Simulation summary

Pt3GeSi2 in P21/m was studied in r2SCAN meta-GGA, where its unscreened plasma energy of free electrons equals 4.39 eV, its least unscreened plasma energy over polarisations equals 3.33 eV, its lowest plasmon equals 20.08 eV, its sunlight absorbed by an opaque piece equals 45 %, its daylight through a 10 nm film equals 27 % and its width of hyperbolic range equals 0.00 eV.
Within r2SCAN meta-GGA, Y2Pt4AlSi3 in No. 115 is found to have a calculated band gap of 0.00 eV.
Al8P5As3 in No. 38 was studied in r2SCAN meta-GGA (remark: doubtful), where its mean electron effective mass equals 0.32 electron masses.
CoNi3Cu in No. 160 was studied in r²SCAN+SOC, where its spin magnetisation equals 0.80 T.
YCu2 in No. 74 was studied in linear response in r²SCAN, where its electron-phonon coupling λ equals 0.50.
A neutral vacancy on the Te sublattice (v_Te) (site 4 of 4) in Mo2VReTe8 in No. 44 (supercell size: 24 atoms) was studied in r2SCAN meta-GGA (remark: doubtful: the moment doesn't fit the electron count, so bands are partly filled on this k-mesh), where its net spin moment of the cell equals 1.5 μB and its largest spin moment on one atom equals 1.715 μB.
AlB2-type tungsten diboride was studied in r2SCAN meta-GGA, where its density of states within about 0.4 eV of the Fermi level equals 0.417 states/eV per atom.
La on the Y site (LaY) in La2YRhO6 in No. 14 (at the chemical potential limit most favorable to the defect) was studied in r²SCAN with HSE06 band edges, where its formation energy with Fermi level in mid gap equals 0.97 eV.
Within r2SCAN meta-GGA, SrSeO4 (strontium selenate) in No. 14 (T/K = 300) is found to have a lattice thermal conductivity (a) of 1.7 W/(m K), a lattice thermal conductivity (b) of 1.5 W/(m K) and a lattice thermal conductivity (c) of 1.6 W/(m K).
a Fm-3m VN(100)/Fd-3m ZnAl2O4(100) junction was studied in r²SCAN+rVV10, where its shortest distance across equals 1.86 Å and its interface dipole equals -2.19 eV.
TiP2Se6 in R3 was studied in r²SCAN and r²SCAN+rVV10 (remark: signs depend on the cell's orientation), where its electrons' part of the Pockels coefficient (r22) equals -0.44 pm/V, its electrons' part of the Pockels coefficient (r33) equals -1.49 pm/V, its electrons' part of the Pockels coefficient (r41) equals 0.00 pm/V, its electrons' part of the Pockels coefficient (r13) equals 0.05 pm/V, its electrons' part of the Pockels coefficient (r11) equals -0.04 pm/V and its electrons' part of the Pockels coefficient (r51) equals 0.08 pm/V.
Mg6ZnBi in Amm2 was studied in r2SCAN meta-GGA, where its mean Bader charge (Mg) equals 1.13 e, its mean Bader charge (Zn) equals -2.22 e and its mean Bader charge (Bi) equals -2.36 e.
BaAgAsSe3 in No. 12 was studied in r²SCAN+rVV10, where its nearest neighbours (As–Se) equals 2.33 Å, its nearest neighbours (Ag–Se) equals 2.60 Å and its nearest neighbours (Ba–Se) equals 3.23 Å.
Within r²SCAN shifted to the HSE06 gap, KBa2TcO6 in No. 14 is found to have a calculated onset above band gap of 0.27 eV, an onset of direct absorption at 10 per μm of 3.10 eV, a direct absorption at 589 nm of 0.00 per μm and an efficiency of an ideal solar cell 0.5 μm thick by direct absorption of 6.2 %.
Within r2SCAN meta-GGA, GaPSeS3 in P1 is found to have an electron Frohlich coupling of 1.26, an electron polaron binding of 44 meV, an electron polaron mass of 1.2 m_e, a hole Frohlich coupling of 1.19, a hole polaron binding of 42 meV and a hole polaron mass of 1.1 m_e.
Within DFT (PBEsol), MgIrNiGa in No. 119 is found to have a density of states within about 0.4 eV of the Fermi level of 0.392 states/eV per atom.
Within r2SCAN meta-GGA, Cu5Zn2Si in No. 139 is found to have a mean Bader basin volume (Cu) of 11.7 Å³, a mean Bader basin volume (Zn) of 12.2 Å³ and a mean Bader basin volume (Si) of 13.4 Å³.
Within DFT-LDA, Ti2TaNi2Al5 in No. 127 (remark: doubtful: it includes the strain energy of another functional's geometry) is found to have a formation energy of -0.44 eV per atom.
C13H6S12 in No. 2 was studied in DFT-LDA, where its mean electron effective mass equals 2.75 electron masses.
Within r2SCAN meta-GGA, MoPd2Au in P4/mmm is found to have a unscreened plasma energy of free electrons of 6.41 eV, a least unscreened plasma energy over polarisations of 5.01 eV, a lowest plasmon of 9.84 eV, a plasmonic quality −ε1/ε2 at 633 nm of 0.07, a sunlight absorbed by an opaque piece of 33 % and a daylight through a 10 nm film of 17 %.
CaSnSi2O7 in No. 5 was studied in DFT (PBEsol), where its bulk modulus equals 141 GPa.
YMnNiGe2 in No. 119 was studied in r2SCAN meta-GGA, where its nearest neighbours (Mn–Ge) equals 2.43 Å, its nearest neighbours (Ni–Ge) equals 2.43 Å and its nearest neighbours (Y–Ge) equals 3.11 Å.
C21H16Cl2O in No. 15 was studied in r²SCAN+rVV10, where its energy above hull equals 189 meV/atom, its cohesive energy equals 5.18 eV/atom and its density equals 1.48 g/cm³.
ZrAlNi6 in No. 123 was studied in MACE-MPA-0 (machine-learned potential), where its formation energy equals -0.43 eV per atom.
TaPd2Au in No. 166 was studied in PET-MAD-S 1.6 (machine-learned potential), where its elastic constant C44 equals 37.65 GPa, its Poisson's ratio (Hill average) equals 0.397, its longitudinal speed of sound in a polycrystal equals 3.527 km/s, its transverse speed of sound in a polycrystal equals 1.457 km/s and its elastic Debye temperature equals 193.1 K.
Within r2SCAN meta-GGA, YVO4 in I41/amd (+2% biaxial strain in the (100) plane, other dimensions held) is found to have a calculated smallest direct gap of 3.234 eV. As measured, unstrained YVO4 (I41/amd) has a band gap of 3.7 eV (host lattice of activated phosphor).
Within r2SCAN meta-GGA, Sr2RhPd4Sb3 in P-4m2 is found to have a plasma frequency of 3.71 eV, a rms Fermi velocity of 4.13 ×10⁵ m/s, a resistivity times mean free path of 15.3 ×10⁻¹⁶ Ω m², a lowest plasma frequency of 2.12 eV, a highest plasma frequency of 4.29 eV and a resistivity times mean free path along best axis of 11.8 ×10⁻¹⁶ Ω m².
The (11-20) surface of Nb3CrAl2C2 in P3m1 (7.6 Å film) was studied in DFT-LDA, where its work function equals 3.58 eV.
a P4/nmm BiOI(001)/Fm-3m AgBr(100) junction was studied in r²SCAN+rVV10, where its work of separation equals 0.445 J/m², its shortest distance across equals 3.06 Å and its interface dipole equals -0.679 eV.
Within r²SCAN+SOC, Y2MnIr4P3 in No. 115 is found to have an orbital moments (spins along c, Mn) of 0.040 μB and an orbital moments (spins along a, Mn) of 0.050 μB.
Within r²SCAN+rVV10, Au4BrCl3 in No. 35 is found to have an electron mass within layers of 0.90 m_e, an electron density of states mass of 1.4 m_e, an effective density of conduction states at 300 K of 4.1e+19 per cm³, a distance to the next conduction band of 0.40 eV, a hole mass of 0.80 m_e and a hole mass within layers of 0.55 m_e.
LaYIrO5 in No. 12 was studied in HSE06 hybrid DFT, where its formation energy equals -2.57 eV per atom.